Simulation summary

Q: What does DFT-r2SCAN give for YbIr6Si4 (P-6m2)?
A: The absolute local spin moment on Yb including SOC is 0.28 Bohr magnetons.

Task: estimate the r2SCAN+U result for Bi2Cu5B4O14 (P-1).
Answer: absolute local spin moment on Cu including SOC 0.70 Bohr magnetons and total spin magnetic moment with spin-orbit coupling 1.00 μB per formula unit

Q: What does r2SCAN+U give for LiTl3V2Cl9 (C2/m)?
A: The absolute local spin moment on V including SOC is 2.12 Bohr magnetons.

Task: estimate the r2SCAN+U+rVV10 result for SrMnSn2Br8 (P2/m).
Answer: absolute local spin moment on Mn including SOC 4.56 Bohr magnetons

Q: What does DFT-r2SCAN give for Co7Ir (Fm-3m)?
A: The absolute local spin moment on Co including SOC is 2.01 Bohr magnetons, the absolute local spin moment on Ir including SOC is 0.80 Bohr magnetons and the total spin magnetic moment with spin-orbit coupling is 14.20 μB per formula unit.

Q: What does r2SCAN+U give for Li7PuO6 (R3)?
A: The absolute local spin moment on Pu including SOC is 2.58 Bohr magnetons and the total spin magnetic moment with spin-orbit coupling is 2.84 μB per formula unit.

Task: estimate the r2SCAN+rVV10 result for CrTaS4 (P2/m).
Answer: absolute local spin moment on Cr including SOC 2.63 Bohr magnetons

Q: What does DFT-r2SCAN give for Sr4PaNp3N8 (R-3m)?
A: The absolute local spin moment on Np including SOC is 2.67 Bohr magnetons, the absolute local spin moment on N including SOC is 0.10 Bohr magnetons and the total spin magnetic moment with spin-orbit coupling is 9.54 μB per formula unit.

Task: estimate the DFT-r2SCAN result for Hf2CrCo3 (R-3m).
Answer: absolute local spin moment on Hf including SOC 0.30 Bohr magnetons, absolute local spin moment on Cr including SOC 2.18 Bohr magnetons, absolute local spin moment on Co including SOC 1.38 Bohr magnetons and total spin magnetic moment with spin-orbit coupling 5.12 μB per formula unit

Q: What does DFT-r2SCAN give for LiAm2O3 (Immm)?
A: The absolute local spin moment on Am including SOC is 5.55 Bohr magnetons and the total spin magnetic moment with spin-orbit coupling is 12.68 μB per formula unit.

Task: estimate the r2SCAN+U result for Rb3Co2PaO6 (C2/m).
Answer: absolute local spin moment on Co including SOC 2.64 Bohr magnetons and total spin magnetic moment with spin-orbit coupling 5.99 μB per formula unit

Task: estimate the DFT-r2SCAN result for RhPt5Zn4 (P4/mmm).
Answer: absolute local spin moment on Rh including SOC 1.04 Bohr magnetons and total spin magnetic moment with spin-orbit coupling 1.49 μB per formula unit

Q: What does DFT-r2SCAN give for Ra3AmTa2O9 (P-3m1)?
A: The absolute local spin moment on Am including SOC is 5.60 Bohr magnetons and the total spin magnetic moment with spin-orbit coupling is 6.82 μB per formula unit.

Q: What does r2SCAN+rVV10 give for ZnMnTeSe (R3m)?
A: The absolute local spin moment on Mn including SOC is 4.28 Bohr magnetons.

Q: What does DFT-r2SCAN give for FeIr2Zn (P4/mmm)?
A: The absolute local spin moment on Fe including SOC is 3.39 Bohr magnetons, the absolute local spin moment on Ir including SOC is 0.52 Bohr magnetons and the total spin magnetic moment with spin-orbit coupling is 4.38 μB per formula unit.

Q: What does DFT-r2SCAN give for U4Pd11Ga20 (C2/m)?
A: The absolute local spin moment on U including SOC is 2.25 Bohr magnetons.

Q: What does DFT-r2SCAN give for PuAm6O12 (R-3)?
A: The absolute local spin moment on Pu including SOC is 3.06 Bohr magnetons, the absolute local spin moment on Am including SOC is 5.00 Bohr magnetons and the total spin magnetic moment with spin-orbit coupling is 36.85 μB per formula unit.

Q: What does r2SCAN+rVV10 give for CrPaTe4 (C2/m)?
A: The absolute local spin moment on Cr including SOC is 3.24 Bohr magnetons.

Q: What does DFT-r2SCAN give for NpPd5Al2 (I4/mmm)?
A: The absolute local spin moment on Np including SOC is 3.44 Bohr magnetons.

Q: What does DFT-r2SCAN give for Mn5Ni8Sn3 (R-3m)?
A: The absolute local spin moment on Mn including SOC is 3.79 Bohr magnetons and the total spin magnetic moment with spin-orbit coupling is 22.92 μB per formula unit.

Q: What does DFT-r2SCAN give for PuSnO (P4/nmm)?
A: The absolute local spin moment on Pu including SOC is 4.09 Bohr magnetons and the total spin magnetic moment with spin-orbit coupling is 4.70 μB per formula unit.

Task: estimate the r2SCAN+U result for BiNiSbO6 (P4_2nm).
Answer: absolute local spin moment on Ni including SOC 1.71 Bohr magnetons

Task: estimate the r2SCAN+rVV10 result for Zr3VTe8 (C2/m).
Answer: absolute local spin moment on V including SOC 1.94 Bohr magnetons and total spin magnetic moment with spin-orbit coupling 1.89 μB per formula unit

Q: What does r2SCAN+rVV10 give for CsPuSnI6 (P312)?
A: The absolute local spin moment on Pu including SOC is 4.76 Bohr magnetons and the total spin magnetic moment with spin-orbit coupling is 4.87 μB per formula unit.